Computed values

With r2SCAN+rVV10, we obtain for K2CoAs2 (space group Cmcm, no. 63) (remark: the magnetic order is undecided) a net magnetic moment of 1.88 μB per formula unit.